DFT results

Sr3In3Ga8 (Immm) was studied in DFT-r2SCAN, where its average QTAIM atomic volume of Sr equals 19.5 Å^3, its average QTAIM atomic volume of In equals 27.1 Å^3 and its average QTAIM atomic volume of Ga equals 22.9 Å^3.
Within DFT-r2SCAN, orthorhombic Nb3AuN (Cmcm, No. 63) is found to have an average QTAIM atomic volume of Nb of 14.6 Å^3, an average QTAIM atomic volume of Au of 22.9 Å^3 and an average QTAIM atomic volume of N of 9.9 Å^3.
SrYRu2Si2 (P4mm) was studied in DFT-r2SCAN, where its average QTAIM atomic volume of Sr equals 21.2 Å^3, its average QTAIM atomic volume of Y equals 20.4 Å^3, its average QTAIM atomic volume of Ru equals 19.8 Å^3 and its average QTAIM atomic volume of Si equals 23.8 Å^3.
triclinic C12H13N3O (P-1, No. 2) was studied in r2SCAN+rVV10, where its average QTAIM atomic volume of C equals 9.0 Å^3, its average QTAIM atomic volume of H equals 6.3 Å^3, its average QTAIM atomic volume of O equals 18.8 Å^3 and its average QTAIM atomic volume of N equals 13.9 Å^3.
tetragonal Pd6AuAl (P4/mmm, No. 123) was studied in DFT-r2SCAN, where its average QTAIM atomic volume of Pd equals 16.0 Å^3, its average QTAIM atomic volume of Au equals 17.4 Å^3 and its average QTAIM atomic volume of Al equals 6.8 Å^3.
Within DFT-r2SCAN, trigonal YPt2O6 (P-31m, No. 162) is found to have an average QTAIM atomic volume of Y of 12.8 Å^3, an average QTAIM atomic volume of Pt of 12.1 Å^3 and an average QTAIM atomic volume of O of 12.6 Å^3.
Within DFT-r2SCAN, monoclinic NaZnPO4 (P21/c, No. 14) is found to have an average QTAIM atomic volume of Na of 8.9 Å^3, an average QTAIM atomic volume of Zn of 11.1 Å^3, an average QTAIM atomic volume of P of 2.8 Å^3 and an average QTAIM atomic volume of O of 17.5 Å^3.
orthorhombic HfFeGe2 (Pbam, No. 55) was studied in DFT-r2SCAN, where its average QTAIM atomic volume of Hf equals 14.0 Å^3, its average QTAIM atomic volume of Fe equals 12.0 Å^3 and its average QTAIM atomic volume of Ge equals 18.0 Å^3.
monoclinic AgNb2Se2S4 (C2/m, No. 12) was studied in r2SCAN+rVV10, where its average QTAIM atomic volume of Ag equals 19.0 Å^3, its average QTAIM atomic volume of Nb equals 12.1 Å^3, its average QTAIM atomic volume of Se equals 26.2 Å^3 and its average QTAIM atomic volume of S equals 23.0 Å^3.
Within DFT-r2SCAN, Y3Rh2IrIn3 (P-62m) is found to have an average QTAIM atomic volume of Y of 15.6 Å^3, an average QTAIM atomic volume of Rh of 27.2 Å^3, an average QTAIM atomic volume of Ir of 25.6 Å^3 and an average QTAIM atomic volume of In of 21.4 Å^3.
trigonal Rb3CaV2F9 (P-3m1, No. 164) was studied in r2SCAN+U, where its average QTAIM atomic volume of Rb equals 23.6 Å^3, its average QTAIM atomic volume of Ca equals 11.1 Å^3, its average QTAIM atomic volume of V equals 10.2 Å^3 and its average QTAIM atomic volume of F equals 14.6 Å^3.
Within DFT-r2SCAN, monoclinic CaSi(PO4)2 (C2/m, No. 12) is found to have an average QTAIM atomic volume of Ca of 12.4 Å^3, an average QTAIM atomic volume of Si of 2.5 Å^3, an average QTAIM atomic volume of P of 2.7 Å^3 and an average QTAIM atomic volume of O of 13.9 Å^3.
Within DFT-r2SCAN, tetragonal RbLaTa2O7 (P4/mmm, No. 123) is found to have an average QTAIM atomic volume of Rb of 27.9 Å^3, an average QTAIM atomic volume of La of 17.2 Å^3, an average QTAIM atomic volume of Ta of 9.4 Å^3 and an average QTAIM atomic volume of O of 15.0 Å^3.
PtIrO4 (I41md) was studied in DFT-r2SCAN, where its average QTAIM atomic volume of Pt equals 12.3 Å^3, its average QTAIM atomic volume of Ir equals 12.0 Å^3 and its average QTAIM atomic volume of O equals 10.1 Å^3.
Within r2SCAN+rVV10, IrAsTe4 (P2/m) is found to have an average QTAIM atomic volume of Ir of 20.3 Å^3, an average QTAIM atomic volume of As of 20.3 Å^3 and an average QTAIM atomic volume of Te of 28.5 Å^3.
CaMg2I6 (C2/m) was studied in r2SCAN+rVV10, where its average QTAIM atomic volume of Ca equals 14.1 Å^3, its average QTAIM atomic volume of Mg equals 6.6 Å^3 and its average QTAIM atomic volume of I equals 49.8 Å^3.
Within DFT-r2SCAN, rhombohedral Ba2EuTaO6 (R-3, No. 148) is found to have an average QTAIM atomic volume of Ba of 23.2 Å^3, an average QTAIM atomic volume of Eu of 14.5 Å^3, an average QTAIM atomic volume of Ta of 8.9 Å^3 and an average QTAIM atomic volume of O of 14.2 Å^3.
Within DFT-r2SCAN, orthorhombic Sc2Pt6Al15 (Cmcm, No. 63) is found to have an average QTAIM atomic volume of Sc of 12.2 Å^3, an average QTAIM atomic volume of Pt of 38.7 Å^3 and an average QTAIM atomic volume of Al of 8.4 Å^3.
rhombohedral Sr3Pd7Ga2 (R-3m, No. 166) was studied in DFT-r2SCAN, where its average QTAIM atomic volume of Sr equals 18.4 Å^3, its average QTAIM atomic volume of Pd equals 21.6 Å^3 and its average QTAIM atomic volume of Ga equals 13.8 Å^3.
CsBiZn2Cl8 (R-3) was studied in r2SCAN+rVV10, where its average QTAIM atomic volume of Cs equals 37.1 Å^3, its average QTAIM atomic volume of Bi equals 20.3 Å^3, its average QTAIM atomic volume of Zn equals 12.6 Å^3 and its average QTAIM atomic volume of Cl equals 30.8 Å^3.
Within r2SCAN+rVV10, YMnTe3 (P21/m) is found to have an average QTAIM atomic volume of Y of 16.4 Å^3, an average QTAIM atomic volume of Mn of 13.4 Å^3 and an average QTAIM atomic volume of Te of 37.0 Å^3.
Within DFT-r2SCAN, rhombohedral Rh4CuGa3 (R-3m, No. 166) is found to have an average QTAIM atomic volume of Rh of 15.9 Å^3, an average QTAIM atomic volume of Cu of 10.5 Å^3 and an average QTAIM atomic volume of Ga of 10.6 Å^3.
Mg8RhGa2 (C2/m) was studied in DFT-r2SCAN, where its average QTAIM atomic volume of Mg equals 7.8 Å^3, its average QTAIM atomic volume of Rh equals 57.5 Å^3 and its average QTAIM atomic volume of Ga equals 46.8 Å^3.
Within DFT-r2SCAN, tetragonal Sr2Mg4Ag3Zn (P-4m2, No. 115) is found to have an average QTAIM atomic volume of Sr of 22.0 Å^3, an average QTAIM atomic volume of Mg of 10.0 Å^3, an average QTAIM atomic volume of Ag of 44.0 Å^3 and an average QTAIM atomic volume of Zn of 33.6 Å^3.